DFT results

According to r²SCAN, MgScRh [I4mm] has a calculated bandgap energy of 0.00 eV.